Simulation summary

* Li2PtH6 (Fm-3m), Pt vacancy: r²SCAN with HSE06 band edges zero-phonon transition energy for hole capture by the q = 0 defect 3.29 eV, Franck–Condon shift for hole capture at charge 0 2.72 eV
* rhombohedral Rh<sub>4</sub>Sb<sub>3</sub>Te<sub>5</sub> (R3, #146): r2SCAN number of electrons in occupied 5s states per Te atom 1.8, barycentre of the filled part of the Te 5s band referenced to the Fermi energy -12.40 eV, number of electrons in occupied 5p states per Te atom 4.0, barycentre of the filled part of the Te 5p band referenced to the Fermi energy -4.25 eV
* orthorhombic SrO<sub>3</sub> (Aea2, #41), CB electrons: r²SCAN + SOC maximum PF/τ at room temperature 4.8 ×10¹⁰ W/(m K² s), maximum PF/τ at 600 K 15 ×10¹⁰ W/(m K² s), maximum PF/τ at 900 K 30 ×10¹⁰ W/(m K² s)
* monoclinic BeCoB (Cc, #9): r2SCAN net magnetization 0.0 Bohr magnetons per atom
* orthorhombic Sn<sub>2</sub>NpNiO<sub>8</sub> (Cmmm, #65): r²SCAN+U largest sphere-integrated spin magnetisation 1.72 μB
* cubic AlNiPdHf (F-43m, #216): MS-PBEl average DOS within approximately ±0.2 eV of the Fermi level 0.632 states/eV per atom, mean Fermi speed 4.373 10⁵ m/s
* cubic Sn<sub>4</sub>Rb<sub>3</sub>(211) surface (I-43m, #217): r2SCAN (remark: perhaps lowered by a distortion) surface formation energy 0.1 J m-2
* trigonal Au<sub>2</sub>CaSe<sub>2</sub> (P-3m1, #164): r²SCAN+SOC calculated band gap 0.0 eV
* ScGeSe3 (Cmc21), -0.5% biaxial strain in the (010) plane: r²SCAN+rVV10 wavenumber of the lowest-lying optical phonon at the Brillouin zone centre (negative if imaginary) 19.73 1/cm
* Ho3Os4Si13 (Pm-3n): r2SCAN real part ε<sub>1</sub> of the complex permittivity for 633 nm light 16, imaginary dielectric function ε<sub>2</sub>(633 nm) 19
* monoclinic PtCuLi<sub>2</sub>O<sub>4</sub> (P2/m, #10): r²SCAN+U heat of formation -1.3 eV atom⁻¹
* rhombohedral SnCa<sub>3</sub>Br<sub>8</sub> (R-3m, #166): r²SCAN+rVV10 Bader partial charge averaged over Ca sites 1.56 e, Bader partial charge averaged over Sn sites 1.17 e, Bader partial charge averaged over Br sites -0.73 e